DFT results

We ran r2SCAN meta-GGA on orthorhombic Sc₄C₂As [Cmcm] and found that its bare plasma frequency ω_pl is 1.20 eV, its square root of the mean-square Fermi velocity is 2.20 ×10⁵ m/s, its ρ_0λ product is 92.7 ×10⁻¹⁶ Ω m², its smallest intraband plasma frequency is 0.20 eV, its Drude plasma energy (maximum over directions) is 1.50 eV and its best-axis ρλ is 54.4 ×10⁻¹⁶ Ω m².
We ran r2SCAN meta-GGA on tetragonal YRh₂In [P4/mmm] and found that its bare plasma frequency ω_pl is 2.73 eV, its square root of the mean-square Fermi velocity is 5.86 ×10⁵ m/s, its ρ_0λ product is 40.9 ×10⁻¹⁶ Ω m², its smallest intraband plasma frequency is 2.50 eV, its Drude plasma energy (maximum over directions) is 3.13 eV and its best-axis ρλ is 29.0 ×10⁻¹⁶ Ω m².
We ran r2SCAN meta-GGA on tetragonal TaCuAu₂ [P4mm] and found that its bare plasma frequency ω_pl is 5.86 eV, its square root of the mean-square Fermi velocity is 5.79 ×10⁵ m/s, its ρ_0λ product is 9.28 ×10⁻¹⁶ Ω m², its smallest intraband plasma frequency is 4.25 eV, its Drude plasma energy (maximum over directions) is 6.52 eV and its best-axis ρλ is 7.74 ×10⁻¹⁶ Ω m².
When cubic Nb₆FeAl [Pm3̄] is calculated with r2SCAN meta-GGA, the bare plasma frequency ω_pl is 2.97 eV, the square root of the mean-square Fermi velocity is 2.73 ×10⁵ m/s and the ρ_0λ product is 16.8 ×10⁻¹⁶ Ω m².
We ran r2SCAN meta-GGA on monoclinic AuSc₄Se₂S [P2/m] and found that its bare plasma frequency ω_pl is 2.97 eV, its square root of the mean-square Fermi velocity is 3.40 ×10⁵ m/s, its ρ_0λ product is 20.9 ×10⁻¹⁶ Ω m², its smallest intraband plasma frequency is 2.53 eV, its Drude plasma energy (maximum over directions) is 3.24 eV and its best-axis ρλ is 17.8 ×10⁻¹⁶ Ω m².
We ran r2SCAN meta-GGA on monoclinic CaPtInSn [C2/m] and found that its bare plasma frequency ω_pl is 4.22 eV, its square root of the mean-square Fermi velocity is 7.26 ×10⁵ m/s, its ρ_0λ product is 21.5 ×10⁻¹⁶ Ω m², its smallest intraband plasma frequency is 3.79 eV, its Drude plasma energy (maximum over directions) is 4.91 eV and its best-axis ρλ is 16.1 ×10⁻¹⁶ Ω m².
When Ag2ScTi2S6 [P-31m] is calculated with r2SCAN meta-GGA, the bare plasma frequency ω_pl is 1.40 eV, the square root of the mean-square Fermi velocity is 1.80 ×10⁵ m/s, the ρ_0λ product is 47.3 ×10⁻¹⁶ Ω m², the smallest intraband plasma frequency is 0.55 eV, the Drude plasma energy (maximum over directions) is 1.67 eV and the best-axis ρλ is 33.1 ×10⁻¹⁶ Ω m².
We ran r2SCAN meta-GGA on tetragonal CeNi₉Si₄ [I4/mcm] and found that its bare plasma frequency ω_pl is 2.19 eV, its square root of the mean-square Fermi velocity is 1.68 ×10⁵ m/s, its ρ_0λ product is 19.1 ×10⁻¹⁶ Ω m², its smallest intraband plasma frequency is 1.94 eV, its Drude plasma energy (maximum over directions) is 2.60 eV and its best-axis ρλ is 13.9 ×10⁻¹⁶ Ω m².
When tetragonal Pd₄Se [P4̄2₁c] is calculated with r2SCAN meta-GGA, the bare plasma frequency ω_pl is 2.60 eV, the square root of the mean-square Fermi velocity is 3.05 ×10⁵ m/s, the ρ_0λ product is 23.4 ×10⁻¹⁶ Ω m², the smallest intraband plasma frequency is 2.29 eV, the Drude plasma energy (maximum over directions) is 2.75 eV and the best-axis ρλ is 20.6 ×10⁻¹⁶ Ω m².
When orthorhombic YPd₂In₃ [Immm] is calculated with r2SCAN meta-GGA, the bare plasma frequency ω_pl is 4.41 eV, the square root of the mean-square Fermi velocity is 5.86 ×10⁵ m/s, the ρ_0λ product is 16.1 ×10⁻¹⁶ Ω m², the smallest intraband plasma frequency is 3.40 eV, the Drude plasma energy (maximum over directions) is 5.70 eV and the best-axis ρλ is 9.80 ×10⁻¹⁶ Ω m².
We ran r2SCAN meta-GGA on orthorhombic La₃Ag₃Au [Imm2] and found that its bare plasma frequency ω_pl is 2.96 eV, its square root of the mean-square Fermi velocity is 3.30 ×10⁵ m/s, its ρ_0λ product is 20.5 ×10⁻¹⁶ Ω m², its smallest intraband plasma frequency is 2.73 eV, its Drude plasma energy (maximum over directions) is 3.36 eV and its best-axis ρλ is 16.6 ×10⁻¹⁶ Ω m².
When cubic Cr₂MnFe [F4̄3m] is calculated with r2SCAN meta-GGA, the bare plasma frequency ω_pl is 2.02 eV, the square root of the mean-square Fermi velocity is 1.63 ×10⁵ m/s, the ρ_0λ product is 21.8 ×10⁻¹⁶ Ω m² and the degree of transport spin polarisation is 82 %.